{"formula": "Sn2(SO4)3", "sg": "P-1", "case": "interstitial H", "xc": "HSE06", "remark": "further charges may be stable", "(+/-) charge transition level above the VBM [eV]": 2.68, "(+/-) charge transition level below the CBM [eV]": 1.94}